Calculated properties

| compound | space group | case | theory | surface energy [J/m²] |
|---|---|---|---|---|
| Rb2NiBr4Cl2 | I4/mmm | (101) surface, 5.8 Å film | PBEsol | 0.09 |